Task: estimate the HSE06 + spin-orbit coupling result for GaAs/GaAsP (P fraction 0.75) on GaAs(001).
Answer: conduction band lineup (GaAs₀.₂₅P₀.₇₅ measured from GaAs) 0.151 eV, valence band lineup (GaAs measured from GaAs₀.₂₅P₀.₇₅) 0.195 eV, calculated energy gap of GaAs 1.304 eV and calculated energy gap of GaAs₀.₂₅P₀.₇₅ 1.650 eV

Q: What does a dielectric-dependent hybrid + spin-orbit coupling give for SrHf₀.₅Sn₀.₅O₃/K₀.₅Ag₀.₅NbO₃ on K₀.₅Ag₀.₅NbO₃(001) (remark: this method failed a lab check: barrier for electrons)?
A: The conduction band lineup (K₀.₅Ag₀.₅NbO₃ measured from SrHf₀.₅Sn₀.₅O₃) is -3.273 eV.

Q: What does HSE06 + spin-orbit coupling give for Hg0.6875Mg0.3125Te/Hg0.5Cd0.125Mg0.375Te on CdTe(001)?
A: The conduction band lineup (Hg₀.₅Cd₀.₁₂₅Mg₀.₃₇₅Te measured from Hg₀.₆₈₇₅Mg₀.₃₁₂₅Te) is 0.310 eV, the valence band lineup (Hg₀.₆₈₇₅Mg₀.₃₁₂₅Te measured from Hg₀.₅Cd₀.₁₂₅Mg₀.₃₇₅Te) is 0.133 eV, the calculated energy gap of Hg₀.₆₈₇₅Mg₀.₃₁₂₅Te is 0.524 eV and the calculated energy gap of Hg₀.₅Cd₀.₁₂₅Mg₀.₃₇₅Te is 0.968 eV.

Q: What does HSE06 + spin-orbit coupling give for In₀.₇₅Ga₀.₂₅As₀.₈₁₂₅Sb₀.₁₈₇₅/In₀.₂₅Al₀.₄₃₇₅Ga₀.₃₁₂₅Sb on GaSb(110)?
A: The conduction band lineup (In₀.₂₅Al₀.₄₃₇₅Ga₀.₃₁₂₅Sb measured from In₀.₇₅Ga₀.₂₅As₀.₈₁₂₅Sb₀.₁₈₇₅) is 1.173 eV, the valence band lineup (In₀.₇₅Ga₀.₂₅As₀.₈₁₂₅Sb₀.₁₈₇₅ measured from In₀.₂₅Al₀.₄₃₇₅Ga₀.₃₁₂₅Sb) is -0.347 eV, the calculated energy gap of In₀.₇₅Ga₀.₂₅As₀.₈₁₂₅Sb₀.₁₈₇₅ is 0.093 eV and the calculated energy gap of In₀.₂₅Al₀.₄₃₇₅Ga₀.₃₁₂₅Sb is 0.919 eV.

Experiment gives the interface of GaSb with InAs a valence band offset of 0.51 eV (GaSb's edge is the higher, 300 K, from measured broken-gap overlap plus InAs gap). Experiment gives the interface of InAs with GaSb a conduction band offset of 0.88 eV (GaSb's edge is the higher, 300 K).
Task: estimate the HSE06 + spin-orbit coupling result for GaSb/InAs on InAs₀.₈₁₂₅P₀.₁₈₇₅(110).
Answer: conduction band lineup (InAs measured from GaSb) -0.976 eV, valence band lineup (GaSb measured from InAs) 0.639 eV, calculated energy gap of GaSb 0.662 eV and calculated energy gap of InAs 0.324 eV

Q: What does a dielectric-dependent hybrid + spin-orbit coupling give for K₀.₅Na₀.₅Ta₀.₅Nb₀.₅O₃/LaGaO₃ on SrTiO₃(001) (remark: this method failed a lab check: barrier for electrons)?
A: The conduction band lineup (LaGaO₃ measured from K₀.₅Na₀.₅Ta₀.₅Nb₀.₅O₃) is 2.279 eV.

Q: What does HSE06 + spin-orbit coupling give for SiGe (Ge fraction 0.90625)/SiGe (Ge fraction 0.28125) on Ge(110)?
A: The conduction band lineup (Si₀.₇₁₈₇₅Ge₀.₂₈₁₂₅ measured from Si₀.₀₉₃₇₅Ge₀.₉₀₆₂₅) is -0.253 eV, the valence band lineup (Si₀.₀₉₃₇₅Ge₀.₉₀₆₂₅ measured from Si₀.₇₁₈₇₅Ge₀.₂₈₁₂₅) is 0.352 eV, the calculated energy gap of Si₀.₀₉₃₇₅Ge₀.₉₀₆₂₅ is 0.749 eV and the calculated energy gap of Si₀.₇₁₈₇₅Ge₀.₂₈₁₂₅ is 0.848 eV.

Q: What does HSE06 + spin-orbit coupling give for Ge/Al₀.₈₁₂₅Ga₀.₁₈₇₅As₀.₈₁₂₅Sb₀.₁₈₇₅ on GaAs(110) (remark: this method failed a lab check: barrier for electrons)?
A: The conduction band lineup (Al₀.₈₁₂₅Ga₀.₁₈₇₅As₀.₈₁₂₅Sb₀.₁₈₇₅ measured from Ge) is 0.0183 eV.

Q: What does HSE06 + spin-orbit coupling give for GaAs0.5625P0.4375/In0.3125Al0.375Ga0.3125As on GaAs(110)?
A: The conduction band lineup (In₀.₃₁₂₅Al₀.₃₇₅Ga₀.₃₁₂₅As measured from GaAs₀.₅₆₂₅P₀.₄₃₇₅) is -0.012 eV, the valence band lineup (GaAs₀.₅₆₂₅P₀.₄₃₇₅ measured from In₀.₃₁₂₅Al₀.₃₇₅Ga₀.₃₁₂₅As) is -0.111 eV, the calculated energy gap of GaAs₀.₅₆₂₅P₀.₄₃₇₅ is 1.591 eV and the calculated energy gap of In₀.₃₁₂₅Al₀.₃₇₅Ga₀.₃₁₂₅As is 1.469 eV.

Task: estimate the HSE06 + spin-orbit coupling result for In0.6875Al0.3125Sb/InSb on InP0.0625Sb0.9375(001).
Answer: conduction band lineup (InSb measured from In₀.₆₈₇₅Al₀.₃₁₂₅Sb) -0.317 eV, valence band lineup (In₀.₆₈₇₅Al₀.₃₁₂₅Sb measured from InSb) -0.104 eV, calculated energy gap of In₀.₆₈₇₅Al₀.₃₁₂₅Sb 0.518 eV and calculated energy gap of InSb 0.097 eV

Task: estimate the HSE06 + spin-orbit coupling result for InP/HgZnSe (Hg fraction 0.375) on InP(110) (remark: this method failed a lab check: barrier for electrons).
Answer: conduction band lineup (Hg₀.₃₇₅Zn₀.₆₂₅Se measured from InP) -0.374 eV

Task: estimate the HSE06 + spin-orbit coupling result for SiGe (Ge fraction 0.65625)/SiGe (Ge fraction 0.125) on Si₀.₇₅Ge₀.₂₅(110).
Answer: conduction band lineup (Si₀.₈₇₅Ge₀.₁₂₅ measured from Si₀.₃₄₃₇₅Ge₀.₆₅₆₂₅) -0.197 eV, valence band lineup (Si₀.₃₄₃₇₅Ge₀.₆₅₆₂₅ measured from Si₀.₈₇₅Ge₀.₁₂₅) 0.520 eV, calculated energy gap of Si₀.₃₄₃₇₅Ge₀.₆₅₆₂₅ 0.728 eV and calculated energy gap of Si₀.₈₇₅Ge₀.₁₂₅ 1.05 eV

Q: What does HSE06 + spin-orbit coupling give for InGaP (In fraction 0.4375)/Al₀.₈₇₅Ga₀.₁₂₅As₀.₈₁₂₅P₀.₁₈₇₅ on In₀.₄₃₇₅Ga₀.₅₆₂₅P(001)?
A: The conduction band lineup (Al₀.₈₇₅Ga₀.₁₂₅As₀.₈₁₂₅P₀.₁₈₇₅ measured from In₀.₄₃₇₅Ga₀.₅₆₂₅P) is -0.108 eV, the valence band lineup (In₀.₄₃₇₅Ga₀.₅₆₂₅P measured from Al₀.₈₇₅Ga₀.₁₂₅As₀.₈₁₂₅P₀.₁₈₇₅) is 0.093 eV, the calculated energy gap of In₀.₄₃₇₅Ga₀.₅₆₂₅P is 1.994 eV and the calculated energy gap of Al₀.₈₇₅Ga₀.₁₂₅As₀.₈₁₂₅P₀.₁₈₇₅ is 1.979 eV.

Q: What does a dielectric-dependent hybrid + spin-orbit coupling give for β-Ga₂O₃/β-Al₀.₇₅In₀.₅Ga₀.₇₅O₃ on β-Ga₂O₃(001)?
A: The conduction band lineup (β-Al₀.₇₅In₀.₅Ga₀.₇₅O₃ measured from β-Ga₂O₃) is 0.0611 eV, the calculated energy gap of β-Ga₂O₃ is 5.04 eV and the calculated energy gap of β-Al₀.₇₅In₀.₅Ga₀.₇₅O₃ is 4.99 eV.

Task: estimate the HSE06 + spin-orbit coupling result for CdMgS (Cd fraction 0.6875)/MgSe on MgSe(001).
Answer: conduction band lineup (MgSe measured from Cd₀.₆₈₇₅Mg₀.₃₁₂₅S) 0.860 eV, valence band lineup (Cd₀.₆₈₇₅Mg₀.₃₁₂₅S measured from MgSe) 0.083 eV, calculated energy gap of Cd₀.₆₈₇₅Mg₀.₃₁₂₅S 2.581 eV and calculated energy gap of MgSe 3.524 eV

Q: What does HSE06 + spin-orbit coupling give for SiGe (Ge fraction 0.40625)/Si on Si(001)?
A: The conduction band lineup (Si measured from Si₀.₅₉₃₇₅Ge₀.₄₀₆₂₅) is -0.137 eV, the valence band lineup (Si₀.₅₉₃₇₅Ge₀.₄₀₆₂₅ measured from Si) is 0.429 eV, the calculated energy gap of Si₀.₅₉₃₇₅Ge₀.₄₀₆₂₅ is 0.831 eV and the calculated energy gap of Si is 1.123 eV.

Q: What does HSE06 + spin-orbit coupling give for In₀.₃₇₅Al₀.₅Ga₀.₁₂₅Sb/InAsSb (Sb fraction 0.625) on InP₀.₃₇₅Sb₀.₆₂₅(001) (remark: a layer has next to no gap)?
A: The conduction band lineup (InAs₀.₃₇₅Sb₀.₆₂₅ measured from In₀.₃₇₅Al₀.₅Ga₀.₁₂₅Sb) is -0.931 eV, the valence band lineup (In₀.₃₇₅Al₀.₅Ga₀.₁₂₅Sb measured from InAs₀.₃₇₅Sb₀.₆₂₅) is -0.107 eV, the calculated energy gap of In₀.₃₇₅Al₀.₅Ga₀.₁₂₅Sb is 1.016 eV and the calculated energy gap of InAs₀.₃₇₅Sb₀.₆₂₅ is -0.023 eV.

Q: What does HSE06 + spin-orbit coupling give for CdSTe (Te fraction 0.625)/CdTe on CdTe(001)?
A: The conduction band lineup (CdTe measured from CdS₀.₃₇₅Te₀.₆₂₅) is 0.295 eV, the valence band lineup (CdS₀.₃₇₅Te₀.₆₂₅ measured from CdTe) is -0.123 eV, the calculated energy gap of CdS₀.₃₇₅Te₀.₆₂₅ is 1.09 eV and the calculated energy gap of CdTe is 1.27 eV.

Q: What does HSE06 + spin-orbit coupling give for Hg0.25Mg0.75S/ZnSe on ZnSe(001)?
A: The conduction band lineup (ZnSe measured from Hg₀.₂₅Mg₀.₇₅S) is 0.376 eV, the valence band lineup (Hg₀.₂₅Mg₀.₇₅S measured from ZnSe) is -0.932 eV, the calculated energy gap of Hg₀.₂₅Mg₀.₇₅S is 2.879 eV and the calculated energy gap of ZnSe is 2.323 eV.

Q: What does HSE06 + spin-orbit coupling give for In₀.₉₃₇₅Al₀.₀₆₂₅As₀.₁₈₇₅P₀.₈₁₂₅/InGaP (In fraction 0.9375) on InP(001)?
A: The conduction band lineup (In₀.₉₃₇₅Ga₀.₀₆₂₅P measured from In₀.₉₃₇₅Al₀.₀₆₂₅As₀.₁₈₇₅P₀.₈₁₂₅) is -0.001 eV, the valence band lineup (In₀.₉₃₇₅Al₀.₀₆₂₅As₀.₁₈₇₅P₀.₈₁₂₅ measured from In₀.₉₃₇₅Ga₀.₀₆₂₅P) is 0.060 eV, the calculated energy gap of In₀.₉₃₇₅Al₀.₀₆₂₅As₀.₁₈₇₅P₀.₈₁₂₅ is 1.306 eV and the calculated energy gap of In₀.₉₃₇₅Ga₀.₀₆₂₅P is 1.365 eV.

Q: What does HSE06 + spin-orbit coupling give for InAlP (In fraction 0.5625)/AlGaAs (Al fraction 0.6875) on GaAs(001)?
A: The conduction band lineup (Al₀.₆₈₇₅Ga₀.₃₁₂₅As measured from In₀.₅₆₂₅Al₀.₄₃₇₅P) is 0.076 eV, the valence band lineup (In₀.₅₆₂₅Al₀.₄₃₇₅P measured from Al₀.₆₈₇₅Ga₀.₃₁₂₅As) is -0.325 eV, the calculated energy gap of In₀.₅₆₂₅Al₀.₄₃₇₅P is 2.203 eV and the calculated energy gap of Al₀.₆₈₇₅Ga₀.₃₁₂₅As is 1.954 eV.

Q: What does HSE06 + spin-orbit coupling give for SiGe (Ge fraction 0.40625)/SiGe (Ge fraction 0.53125) on Si₀.₄₃₇₅Ge₀.₅₆₂₅(001)?
A: The conduction band lineup (Si₀.₄₆₈₇₅Ge₀.₅₃₁₂₅ measured from Si₀.₅₉₃₇₅Ge₀.₄₀₆₂₅) is 0.129 eV, the valence band lineup (Si₀.₅₉₃₇₅Ge₀.₄₀₆₂₅ measured from Si₀.₄₆₈₇₅Ge₀.₅₃₁₂₅) is -0.072 eV, the calculated energy gap of Si₀.₅₉₃₇₅Ge₀.₄₀₆₂₅ is 0.890 eV and the calculated energy gap of Si₀.₄₆₈₇₅Ge₀.₅₃₁₂₅ is 0.947 eV.

Q: What does HSE06 + spin-orbit coupling give for InAs0.1875P0.75Sb0.0625/Zn0.75Cd0.25S0.4375Te0.5625 on InP(110) (remark: this method failed a lab check: barrier for electrons)?
A: The conduction band lineup (Zn₀.₇₅Cd₀.₂₅S₀.₄₃₇₅Te₀.₅₆₂₅ measured from InAs₀.₁₈₇₅P₀.₇₅Sb₀.₀₆₂₅) is 0.511 eV.

Task: estimate the HSE06 + spin-orbit coupling result for Al₀.₉₃₇₅Ga₀.₀₆₂₅As₀.₅P₀.₅/Al₀.₄₃₇₅Ga₀.₅₆₂₅As₀.₁₂₅P₀.₈₇₅ on GaP(001).
Answer: conduction band lineup (Al₀.₄₃₇₅Ga₀.₅₆₂₅As₀.₁₂₅P₀.₈₇₅ measured from Al₀.₉₃₇₅Ga₀.₀₆₂₅As₀.₅P₀.₅) 0.254 eV, valence band lineup (Al₀.₉₃₇₅Ga₀.₀₆₂₅As₀.₅P₀.₅ measured from Al₀.₄₃₇₅Ga₀.₅₆₂₅As₀.₁₂₅P₀.₈₇₅) -0.0112 eV, calculated energy gap of Al₀.₉₃₇₅Ga₀.₀₆₂₅As₀.₅P₀.₅ 1.85 eV and calculated energy gap of Al₀.₄₃₇₅Ga₀.₅₆₂₅As₀.₁₂₅P₀.₈₇₅ 2.09 eV